Computed values

[DFT (r2SCAN)] YW2O6 (space group Pmc2_1, no. 26): smallest principal value of ħω_p = 0.41 eV, E_p,mid/E_p,max of the three principal plasma energies = 0.58, solar absorptivity of a planar surface = 40 %, visible light transmittance of a film 10 nm thick = 71 %, −Re(ε)/Im(ε) at a wavelength of 633 nm = 1.59, reflectivity at 633 nm = 75 %